DFT results

DFT (PBEsol) run on LiIn (Fd-3m) finished: isotropic shear modulus = 14.1 GPa, effective isotropic Young modulus Y = 37.7 GPa, Poisson coefficient ν in the isotropic approximation = 0.337, elastic stiffness coefficient c11 = 43.1 GPa, elastic stiffness coefficient c12 = 36.1 GPa, elastic stiffness coefficient c13 = 36.1 GPa [experiment: C11 55.89 GPa (single crystal, 293 K, ultrasonic), C12 41.69 GPa (single crystal, 293 K, ultrasonic)]
r2SCAN meta-GGA run on Ca3Mg2Ag4 (C2/m) finished: resistivity–mean free path product along the worst axis = 22.9 ×10⁻¹⁶ Ω m²
TASK run on Rb2Li2ZrSe4 (C222, #21) finished: electron effective mass m* = 1.71 m_e
r2SCAN meta-GGA run on Y4Zn5Si6 (Cmc2_1, #36) finished: atomic volume = 19.1 Å³/atom